{"formula": "AgCd2InS4", "sg": "Pmn21", "xc": "r²SCAN", "shear modulus [GPa]": 16, "Young's modulus [GPa]": 44}
{"formula": "Sc4RhIr2", "sg": "R-3m", "xc": "r²SCAN", "bulk modulus [GPa]": 132}
{"formula": "Fe1 Mn2 O6 Os1", "sg": "R3", "xc": "r2SCAN+U", "energy of formation [eV/atom]": -1.68}
{"formula": "Al2 Hf3 Ir2 Ni1 Zn1", "sg": "Amm2", "xc": "r²SCAN", "states at Fermi level with spin-orbit coupling [per eV per atom]": 0.56, "cohesive energy with spin-orbit coupling [eV/atom]": 5.72}
{"formula": "α-quartz SiO2", "sg": "P3221", "case": "B on Si's site next to Ge on Si's site", "xc": "PBE0", "binding energy (positive if they attract) (B_Si(0) + Ge_Si(0) → B_Si–Ge_Si(0)) [eV]": 0.10}
{"formula": "Ni1 Rh1 Y6", "sg": "Pmc2_1", "xc": "r²SCAN", "mean Bader basin volume (Y) [Å³]": 24.0, "mean Bader basin volume (Ni) [Å³]": 33.9, "mean Bader basin volume (Rh) [Å³]": 38.0}
{"formula": "ordered Cs0.5K0.5GaBr4", "sg": "R-3", "xc": "r2SCAN+rVV10", "field gradient Vzz (Cs) [×10²¹ V/m²]": -3.14, "field gradient's asymmetry (Cs)": 0.00, "quadrupole coupling size (Cs) [MHz]": 0.260, "highest NQR line (Cs) [MHz]": 0.056, "field gradient Vzz (K) [×10²¹ V/m²]": -0.104, "field gradient's asymmetry (K)": 0.00}
{"formula": "Ba6 Bi3 O2", "sg": "I4/mmm", "xc": "r2SCAN+rVV10", "field gradient Vzz (O) [×10²¹ V/m²]": -0.27, "field gradient's asymmetry (O)": 0.00, "quadrupole coupling size (O) [MHz]": 0.164, "highest NQR line (O) [MHz]": 0.049}
{"formula": "Cs1 Pa1 Pt2 Sb2", "sg": "P-3m1", "xc": "r2SCAN+rVV10", "interband ε2 (0.5 eV)": 3.4, "interband ε2 (0.75 eV)": 7.5, "interband ε2 (1 eV)": 17, "interband ε2 (1.25 eV)": 19, "interband ε2 (1.5 eV)": 12, "interband ε2 (2 eV)": 12}
{"formula": "Zr4VGe3", "sg": "I4/mcm", "xc": "HSE06", "energy of formation [eV/atom]": -0.80}
{"formula": "Pt1 S7 Ta2", "sg": "C2/m", "xc": "r2SCAN+rVV10", "mean Bader charge (Pt) [e]": 0.24, "mean Bader charge (Ta) [e]": 2.13, "mean Bader charge (S) [e]": -0.64}
{"formula": "C1 Si3", "sg": "P-6m2", "case": "+2.25% biaxial strain in the (0001) plane", "xc": "PBEsol", "density of states within about 0.2 eV of the Fermi level [states/eV per atom]": 0.164, "energy relative to the unstrained cell [meV/atom]": 5.853, "mean in-plane stress, positive in tension [GPa]": 3.246}
{"formula": "Cd2 S3 Zn1", "sg": "Imm2", "case": "Er substitutional on Cd (Er_Cd)", "xc": "HSE06", "remark": "4f levels left out", "transition level above valence band (+1/0) [eV]": 2.34, "transition level below conduction band (+1/0) [eV]": 0.03}
{"formula": "Cu2 Ga1 Ho1 O7 Sr2", "sg": "Ima2", "xc": "r2SCAN+U", "remark": "4f levels left out", "computed least direct gap [eV]": 1.93}
{"formula": "Al2 Ca1 Ni2", "sg": "P4/nmm", "xc": "r²SCAN", "unscreened plasma energy of free electrons [eV]": 4.87, "least unscreened plasma energy over polarisations [eV]": 3.87, "lowest plasmon [eV]": 13.75, "plasmonic quality −ε1/ε2 at 633 nm": 0.59, "sunlight absorbed by an opaque piece [%]": 30, "daylight through a 10 nm film [%]": 32}
{"formula": "Au1 Mg6 Sn2", "sg": "Immm", "xc": "r²SCAN", "plasma frequency [eV]": 4.45, "rms Fermi velocity [×10⁵ m/s]": 6.82, "resistivity times mean free path [×10⁻¹⁶ Ω m²]": 18.0, "lowest plasma frequency [eV]": 4.16, "highest plasma frequency [eV]": 4.69, "resistivity times mean free path along best axis [×10⁻¹⁶ Ω m²]": 16.4}
{"formula": "Ba3 Nb2 O9 Zr1", "sg": "P-3m1", "xc": "r²SCAN", "remark": "may be too low, without LO-TO splitting", "highest phonon frequency [cm-1]": 726}
{"formula": "Au3Cu7", "sg": "C2/m", "case": "-1.2% uniaxial strain along [100]", "xc": "PBEsol", "volume [Å³/atom]": 13.1}
{"formula": "Sr0.875Ba0.125Gd2O4", "sg": "Pnma", "case": "random mixed crystal", "xc": "HSE06", "computed band gap [eV]": 5.02}
{"formula": "Mn1 Mo4", "sg": "I4/m", "xc": "r²SCAN", "nearest neighbours (Mo–Mo) [Å]": 2.65, "nearest neighbours (Mo–Mn) [Å]": 2.74}
{"formula": "Ca1 Si3 Sr1", "sg": "Cmcm", "xc": "r²SCAN", "wavelength (dip in reflectance) [nm]": 560, "reflectance (dip in reflectance) [%]": 22}
{"formula": "PbBr2 (001)/Si (100)", "xc": "r2SCAN+rVV10", "work of separation [J/m²]": 0.677, "shortest distance across [Å]": 2.32, "interface dipole [eV]": -0.646}
{"formula": "Al4 Ge1 S7", "sg": "Pmn2_1", "xc": "r²SCAN", "mean on site force constant (Al) [N/m]": 209, "mean on site force constant (Ge) [N/m]": 90, "mean on site force constant (S) [N/m]": 153}
{"formula": "Ca5SnS6", "sg": "C2/m", "case": "at 300 K", "xc": "r²SCAN", "lattice thermal conductivity [W/(m K)]": 4.5, "isotopically pure lattice thermal conductivity [W/(m K)]": 4.6, "lattice thermal conductivity in 100 nm grains [W/(m K)]": 3.2, "lattice thermal diffusivity [mm²/s]": 2.8, "isochoric heat capacity [MJ/(m³ K)]": 1.64, "heat capacity weighted anharmonic linewidth percent of frequency": 1.7}
{"formula": "LiF3", "sg": "R-3m", "xc": "r2SCAN shifted to the HSE06 gap", "computed onset above band gap [eV]": 0.04, "onset of direct absorption at 10 per μm [eV]": 4.13, "direct absorption at 589 nm [per μm]": 0.00, "efficiency of an ideal solar cell 0.5 μm thick by direct absorption [%]": 0.0}
{"formula": "Li2NbO3", "sg": "C2/m", "xc": "r²SCAN", "shear modulus [GPa]": 71.2, "Young's modulus [GPa]": 177, "Poisson ratio": 0.24, "density [g/cm³]": 4.49, "hydrostatic bulk modulus [GPa]": 112, "universal anisotropy index": 1.4}
{"formula": "In3 Ni1", "sg": "Pnma", "xc": "r²SCAN", "field gradient Vzz (Ni) [×10²¹ V/m²]": 0.52, "field gradient's asymmetry (Ni)": 0.69, "quadrupole coupling size (Ni) [MHz]": 2.03, "highest NQR line (Ni) [MHz]": 1.09}
{"formula": "HfZr3O8", "sg": "P1", "xc": "BEEF-vdW", "remark": "doubtful", "hole mass (harmonic mean over directions) [m_e]": 2.658}
{"formula": "Ni3Sn2", "sg": "Pnma", "xc": "r2SCAN with the coupling to phonons", "Sommerfeld coefficient γ in r2SCAN [mJ/(mol K²)]": 8.34}
{"formula": "Y3ScTe4", "sg": "Cmmm", "xc": "r2SCAN+rVV10", "mean Bader basin volume (Y) [Å³]": 17.1, "mean Bader basin volume (Sc) [Å³]": 13.2, "mean Bader basin volume (Te) [Å³]": 39.9}
{"formula": "Fe12 P7 Ti2", "sg": "P-6", "xc": "r²SCAN", "log moment slope with log volume": 3.51, "hydrostatic bulk modulus [GPa]": 178}
{"formula": "CsBaScBr6", "sg": "P-31c", "xc": "r2SCAN+rVV10", "computed least direct gap [eV]": 3.90}